First-principles data

Within DFT (r2SCAN), tetragonal calcium silver magnesium fluoride (CaAgMgF6) (space group P42nm, #102) is found to have a density of 3.87 g/cm³.

Within r2SCAN+U, Al2MnO4 spinel is found to have a density of 4.15 g/cm³ and an energy above competing phases of -35 meV/atom. As measured, it has a density of 4.077 g/cm³ (galaxite).

tetragonal calcium magnesium nickel antimonide (Ca2MgNi4Sb3) (space group P-4m2, #115) was studied in DFT (r2SCAN), where its density equals 6.12 g/cm³.

tetragonal intermetallic Ag2Au3 (space group P4/m, #83) was studied in r2SCAN+rVV10, where its density equals 15.70 g/cm³, its energy above competing phases equals 0 meV/atom, its cohesive energy equals 3.63 eV/atom and its states at Fermi level equals 0.25 per eV per atom.